Simulation summary

Formula & Symmetry & Functional & Hole polaron coupling constant α & Electron Fröhlich coupling constant \\
\hline
AlN & - & DFT (r2SCAN) & 1.5 & 0.70 \\
K2Ca(CO3)2 & R-3m & DFT (r2SCAN) & 7.3 & 4.3 \\
Föppl-structure Li2O2 & - & DFT (r2SCAN) & 7.1 & 3.3 \\
scheelite-type VYO4 & - & DFT (r2SCAN) & 3.8 & 4.4 \\